Mo₂GaC MAX phase / PET-MAD-S 1.6 (machine-learned potential) / unit cell volume (8 atoms): 106.3 Å³
rhombohedral Pd₂Cu₃Zn₂ in No. 166 / DFT-r2SCAN / unit cell volume (hexagonal axes): 273.2 Å³ / number of formula units Z: 3 / volume per atom: 13.01 Å³
Hg2SeS in P-4m2 / Stillinger-Weber (force field) / unit cell volume: 106.3 Å³ / number of formula units Z: 1
BaPdGa in P-6m2 / SevenNet-l3i5 (machine-learned potential) / unit cell volume: 84.78 Å³ / number of formula units Z: 1
rhombohedral BaW₆O₁₂ in No. 148 / DFT-r2SCAN / unit cell volume (hexagonal axes, 57 atoms): 719.3 Å³ / volume per atom: 12.62 Å³
orthorhombic MnV₂P₂O₁₀ in No. 43 / PBE+U / unit cell volume (Z = 8): 1340 Å³
orthorhombic Hf₂ZrCrN₄ in No. 47 / DFT-HSE06 / unit cell volume (Z = 1): 89.34 Å³ / volume per atom: 11.17 Å³
B1 NaH / DFT-PBE / unit cell volume (Z = 4): 113.2 Å³
orthorhombic SbSeI in No. 62 / DFT-r2SCAN / unit cell volume: 406.6 Å³ / number of formula units Z: 4
monoclinic Sn₂TaSe₄Te₂ in No. 12 / r2SCAN+D3(BJ) / unit cell volume: 497.6 Å³ / number of formula units Z: 2
rhombohedral Pb₂SSe in No. 166 / DFT (LDA) / unit cell volume (hexagonal axes): 309.0 Å³ / number of formula units Z: 3
triclinic SnSO₄ in No. 2 / r2SCAN+rVV10 / unit cell volume (12 atoms): 171.5 Å³
tetragonal InGa₂AlP₄ in No. 121 / PET-MAD-S 1.6 (machine-learned potential) / unit cell volume: 345.3 Å³ / number of formula units Z: 2 / volume per atom: 21.58 Å³
Ti2CoRh2CuAl2 in P-4m2 / DFT-r2SCAN / unit cell volume (Z = 1): 108.6 Å³
hexagonal Yb₂Ni₁₂P₇ in No. 174 / BLYP / unit cell volume (21 atoms): 277.2 Å³
monoclinic HfSe₂Br₂ in No. 12 / r2SCAN+D3(BJ) / unit cell volume (Z = 4): 543.9 Å³
cubic LiDy₆S₈ in No. 225 / DFT-r2SCAN / unit cell volume (60 atoms): 1312 Å³
monoclinic Y₂AgAuS₄ in No. 6 / HISS / unit cell volume: 188.4 Å³ / number of atoms in the cell: 8
B1 YSe / vdW-DF / unit cell volume: 202.1 Å³ / number of atoms in the cell: 8 / volume per atom: 25.26 Å³
tetragonal LiGdW₂O₈ in No. 82 / r2SCAN+U / unit cell volume (Z = 2): 299.5 Å³
tetragonal SrCa₂NP in No. 123 / DFT-r2SCAN / unit cell volume: 113.1 Å³ / number of formula units Z: 1
triclinic Li₅MnO₄ in No. 2 / r2SCAN+U / unit cell volume: 85.30 Å³ / number of formula units Z: 1
GdPt8Sn in P4/m / DFT-PBE / unit cell volume (Z = 1): 171.2 Å³
triclinic ErH₂(BH₄) in No. 2 / r2SCAN+rVV10 / unit cell volume: 270.1 Å³ / number of atoms in the cell: 32